Calculated properties

| Crystal | Symmetry | Theory | Result |
|---|---|---|---|
| Br2I2Rb6Se | C2/m, No. 12 | r2SCAN+rVV10 | unit cell volume (22 atoms) 1075 Å³; volume per atom 48.88 Å³ |
| BaAg2 | P6/mmm | PET-MAD-S 1.6 (machine-learned potential) | conventional cell volume 88.22 Å³; number of formula units Z 1 |